Q: What does HSE06 + spin-orbit coupling give for MgHg2Te3 [Cmc21]?
A: The undoped Seebeck coefficient (600 K) is -534 μV/K and the undoped Seebeck coefficient (900 K) is -352 μV/K.

Task: estimate the r2SCAN + spin-orbit coupling result for Sr<sub>2</sub>Zn<sub>2</sub>O<sub>2</sub>TeSe [P3m1].
Answer: undoped Seebeck coefficient (600 K) -245 μV/K and undoped Seebeck coefficient (900 K) -207 μV/K

Task: estimate the HSE06 + spin-orbit coupling result for Bi2O2S [I4/mmm].
Answer: undoped Seebeck coefficient (a, 900 K) -252 μV/K and undoped Seebeck coefficient (c, 900 K) -588 μV/K

Q: What does HSE06 + spin-orbit coupling give for CaCuSb [P6<sub>3</sub>/mmc]?
A: The undoped Seebeck coefficient (300 K) is 44 μV/K, the undoped Seebeck coefficient (600 K) is 5 μV/K and the undoped Seebeck coefficient (900 K) is -2 μV/K.

Q: What does r2SCAN + spin-orbit coupling give for SrCuScSe<sub>3</sub> [P2<sub>1</sub>/m] (remark: The undoped crystal's own electrons and holes change the coefficient by 10 μV/K or more up to 10¹⁸ per cm³ at 600 K and up to 10¹⁹ at 900 K, and the second set's often at heavier doping and lower temperature too. Those values, of which some even have their sign reversed, hang on the gap, and on giving electrons and holes the same relaxation time. r2SCAN usually makes a gap too narrow. HSE06 gives these bands a gap of 1.27 eV)?
A: The undoped Seebeck coefficient (third, 300 K) is 712 μV/K, the undoped Seebeck coefficient (third, 600 K) is 461 μV/K and the undoped Seebeck coefficient (third, 900 K) is 397 μV/K.

Q: What does HSE06 + spin-orbit coupling give for BiSbS<sub>3</sub> [Pnma]?
A: The undoped Seebeck coefficient (a, 900 K) is -451 μV/K and the undoped Seebeck coefficient (b, 900 K) is -541 μV/K.

Task: estimate the HSE06 + spin-orbit coupling result for Ge<sub>3</sub>As<sub>2</sub>Te<sub>6</sub> [R3m].
Answer: undoped Seebeck coefficient (600 K) 39 μV/K and undoped Seebeck coefficient (900 K) 22 μV/K

Task: estimate the HSE06 + spin-orbit coupling result for antiperovskite rubidium auride oxide.
Answer: undoped Seebeck coefficient (600 K) -427 μV/K and undoped Seebeck coefficient (900 K) -288 μV/K

Q: What does HSE06 + spin-orbit coupling give for Ga8As7P [F-43m]?
A: The undoped Seebeck coefficient (900 K) is -457 μV/K.

Task: estimate the r2SCAN + spin-orbit coupling result for BaAu<sub>2</sub>SnSeS<sub>3</sub> [P1] (remark: The undoped crystal's own electrons and holes change the coefficient by 10 μV/K or more up to 10¹⁸ per cm³ at 900 K, and the second set's often at heavier doping and lower temperature too. Those values hang on the gap, and on giving electrons and holes the same relaxation time. r2SCAN usually makes a gap too narrow. HSE06 gives these bands a gap of 1.42 eV).
Answer: undoped Seebeck coefficient (best conducting, 600 K) 203 μV/K, undoped Seebeck coefficient (best conducting, 900 K) 242 μV/K, undoped Seebeck coefficient (second, 600 K) -465 μV/K, undoped Seebeck coefficient (second, 900 K) 51 μV/K, undoped Seebeck coefficient (third, 600 K) -180 μV/K and undoped Seebeck coefficient (third, 900 K) -363 μV/K

Task: estimate the r2SCAN + spin-orbit coupling result for CuBO<sub>2</sub> [I-42d] (remark: The undoped crystal's own electrons and holes change the coefficient by 10 μV/K or more up to 10¹⁹ per cm³ at 900 K, and the second set's often at heavier doping and lower temperature too. Those values, of which some even have their sign reversed, hang on the gap, and on giving electrons and holes the same relaxation time. r2SCAN usually makes a gap too narrow. HSE06 gives these bands a gap of 2.85 eV; The holes are so heavy that they may hop rather than move in bands, which the calculation assumes).
Answer: undoped Seebeck coefficient (900 K) -560 μV/K

Q: What does HSE06 + spin-orbit coupling give for β-potassium ditelluride?
A: The undoped Seebeck coefficient (600 K) is -326 μV/K.

Task: estimate the r2SCAN + spin-orbit coupling result for MgBe<sub>2</sub>P<sub>2</sub> [P-3m1] (remark: The undoped crystal's own electrons and holes change the coefficient by 10 μV/K or more up to 10¹⁸ per cm³ at 900 K, and the second set's often at heavier doping and lower temperature too. Those values hang on the gap, and on giving electrons and holes the same relaxation time. r2SCAN usually makes a gap too narrow. HSE06 gives these bands a gap of 1.26 eV).
Answer: undoped Seebeck coefficient (a, 600 K) -122 μV/K, undoped Seebeck coefficient (a, 900 K) -63 μV/K, undoped Seebeck coefficient (c, 600 K) -717 μV/K and undoped Seebeck coefficient (c, 900 K) -517 μV/K

Task: estimate the HSE06 + spin-orbit coupling result for tungsten sulfoselenide (WSeS) [P-3m1].
Answer: undoped Seebeck coefficient (a, 600 K) -220 μV/K and undoped Seebeck coefficient (a, 900 K) -179 μV/K

Task: estimate the r2SCAN + spin-orbit coupling result for PdAu<sub>2</sub>F<sub>6</sub> [P-1] (remark: The undoped crystal's own electrons and holes change the coefficient by 10 μV/K or more up to 10²⁰ per cm³ at 600 K and up to 10²¹ at 900 K, and the second set's often at heavier doping and lower temperature too. Those values, of which some even have their sign reversed, hang on the gap, and on giving electrons and holes the same relaxation time. r2SCAN usually makes a gap too narrow. HSE06 gives these bands a gap of 1.90 eV; The holes are so heavy that they may hop rather than move in bands, which the calculation assumes).
Answer: undoped Seebeck coefficient (300 K) -595 μV/K, undoped Seebeck coefficient (600 K) -409 μV/K and undoped Seebeck coefficient (900 K) -320 μV/K

Task: estimate the r2SCAN + spin-orbit coupling result for MgPd<sub>2</sub>PtO<sub>6</sub> [Cmmm] (remark: The undoped crystal's own electrons and holes change the coefficient by 10 μV/K or more up to 10²⁰ per cm³ at 300 K, up to 10²⁰ at 600 K and up to 10²¹ at 900 K, and the second set's often at heavier doping and lower temperature too. Those values hang on the gap, and on giving electrons and holes the same relaxation time. r2SCAN usually makes a gap too narrow. HSE06 gives these bands a gap of 0.32 eV).
Answer: undoped Seebeck coefficient (a, 300 K) -193 μV/K, undoped Seebeck coefficient (a, 600 K) -225 μV/K, undoped Seebeck coefficient (a, 900 K) -236 μV/K, undoped Seebeck coefficient (b, 300 K) -168 μV/K, undoped Seebeck coefficient (b, 600 K) -256 μV/K and undoped Seebeck coefficient (b, 900 K) -278 μV/K